Task: estimate the DFT-r2SCAN result for triclinic Fe$_{2}$Sn$_{13}$ (space group P-1).
Answer: formation energy relative to the convex hull 204 meV per atom, E$_{coh}$ per atom 3.24 eV per atom, total DOS at the Fermi energy 0.44 per eV per atom, bare electronic specific heat coefficient γ 15.5 mJ/(mol K²), ρ 6.86 g cm⁻³ and DFT+SOC formation energy 0.206 eV per atom

Q: What does DFT-r2SCAN give for monoclinic La$_{6}$CoNi$_{2}$ (space group P2$_{1}$/c)?
A: The formation energy relative to the convex hull is 57 meV per atom, the E$_{coh}$ per atom is 4.29 eV per atom, the total DOS at the Fermi energy is 0.98 per eV per atom, the bare electronic specific heat coefficient γ is 20.88 mJ/(mol K²) and the ρ is 6.45 g cm⁻³.

Q: What does DFT-r2SCAN give for tetragonal CuAuF$_{4}$ (space group I4/mcm)?
A: The formation energy relative to the convex hull is 194 meV per atom, the E$_{coh}$ per atom is 3.06 eV per atom, the total DOS at the Fermi energy is 0.27 per eV per atom, the bare electronic specific heat coefficient γ is 3.84 mJ/(mol K²), the ρ is 7.57 g cm⁻³ and the DFT+SOC formation energy is -1.267 eV per atom.

Q: What does DFT-r2SCAN give for orthorhombic LaY$_{5}$Mg$_{6}$ (space group Cmmm)?
A: The formation energy relative to the convex hull is 6 meV per atom, the E$_{coh}$ per atom is 3.01 eV per atom, the total DOS at the Fermi energy is 1.11 per eV per atom, the bare electronic specific heat coefficient γ is 31.4 mJ/(mol K²) and the ρ is 3.56 g cm⁻³.

Q: What does DFT-r2SCAN give for cubic Zr$_{6}$Pd$_{7}$Ga$_{16}$ (space group Fm-3m)?
A: The formation energy relative to the convex hull is 50 meV per atom, the E$_{coh}$ per atom is 4.36 eV per atom, the total DOS at the Fermi energy is 0.34 per eV per atom, the bare electronic specific heat coefficient γ is 23.2 mJ/(mol K²) and the ρ is 8.37 g cm⁻³.

Q: What does DFT-r2SCAN give for FeRh5Cu2 (space group I4/mmm)?
A: The formation energy relative to the convex hull is 59 meV per atom, the E$_{coh}$ per atom is 4.97 eV per atom, the total DOS at the Fermi energy is 0.93 per eV per atom, the bare electronic specific heat coefficient γ is 17.60 mJ/(mol K²) and the ρ is 11.06 g cm⁻³.

Task: estimate the DFT-r2SCAN result for tetragonal Pd9AuTe2 (space group #123).
Answer: formation energy relative to the convex hull 45 meV per atom, E$_{coh}$ per atom 3.91 eV per atom, total DOS at the Fermi energy 0.59 per eV per atom, bare electronic specific heat coefficient γ 16.7 mJ/(mol K²), ρ 11.98 g cm⁻³ and DFT+SOC formation energy -0.164 eV per atom

Task: estimate the DFT-r2SCAN result for tetragonal Sr$_{2}$RhAgN (space group P4/mmm).
Answer: formation energy relative to the convex hull 0.0 meV per atom, E$_{coh}$ per atom 3.88 eV per atom, total DOS at the Fermi energy 0.40 per eV per atom, bare electronic specific heat coefficient γ 4.75 mJ/(mol K²) and ρ 5.97 g cm⁻³